crystal, symmetry, functional, result
NbAu2, I4/mmm, r2SCAN+rVV10, unit cell volume (Z = 2) 103.8 Å³
NaY2F7, Cmc21, DFT (PBE), cell volume V (Z = 4) 556.8 Å³; volume per atom 13.92 Å³
LiBiZnF6, P-31c, DFT (r2SCAN), cell volume (Z = 2) 231.3 Å³
KLi2Cu3P2, R-3m, hybrid DFT (HSE06), "unit cell volume (hexagonal axes, 24 atoms) 429.9 Å³"